First-principles data

compound & space group & functional & vib. free energy (50 K) [meV atom⁻¹] & vib. free energy (100 K) [meV atom⁻¹] & vib. free energy (200 K) [meV atom⁻¹] & vib. free energy (298 K) [meV atom⁻¹] & vib. free energy (600 K) [meV atom⁻¹] & vib. free energy (1000 K) [meV atom⁻¹] \\
\hline
Sn5O6 & P21/c & r²SCAN+rVV10 & 55 & 52 & 38 & 16 & -91 & -288 \\
Sm$_{4}$O$_{4}$Se$_{3}$ & No. 38 & r2SCAN & 43 & 40 & 23 & -2 & -121 & -337 \\
germanium diphosphide (GeP$_{2}$) & No. 55 & r²SCAN+rVV10 & 47 & 45 & 32 & 11 & -96 & -294 \\
Nb2NiSe2S4 & C2/m & r²SCAN+rVV10 & 42 & 39 & 25 & 1 & -113 & -322 \\
C10H16CoO10 & P-1 & r²SCAN+U+rVV10 & 204 & 203 & 198 & 189 & 141 & 39 \\
KNiAsO4 & R-3 & r²SCAN+U & 67 & 65 & 55 & 37 & -53 & -227 \\
Mg$_{3}$Mo$_{2}$Al$_{18}$ & No. 227 & r2SCAN & 43 & 41 & 30 & 8 & -99 & -300 \\
SrAl$_{2}$Te$_{2}$Se$_{2}$ & No. 66 & r²SCAN+rVV10 & 30 & 24 & 0.0 & -34 & -181 & -435 \\
CsAl(NH$_{2}$)$_{4}$ & No. 85 & r²SCAN+rVV10 & 205 & 203 & 194 & 181 & 116 & -10 \\
tungsten diselenide (WSe$_{2}$) & No. 186 & r²SCAN+rVV10 & 35 & 32 & 16 & -11 & -136 & -360 \\
hexagonal YGaO$_{3}$ & No. 185 & r2SCAN & 65 & 64 & 56 & 40 & -43 & -210 \\
Ta$_{2}$PdSe$_{2}$S$_{4}$ & No. 12 & r²SCAN+rVV10 & 39 & 36 & 20 & -6 & -127 & -346 \\
KNaS & Pnma & r2SCAN & 28 & 24 & 4 & -28 & -167 & -412 \\
beryllium sulfide (BeS) & No. 186 & r2SCAN & 75 & 75 & 69 & 57 & -14 & -162 \\
lithium hexafluoromanganate(IV) (Li$_{2}$MnF$_{6}$) & No. 164 & r²SCAN+U & 62 & 61 & 53 & 37 & -50 & -221 \\
RuNbO$_{4}$ & No. 109 & r2SCAN & 71 & 70 & 63 & 49 & -30 & -189 \\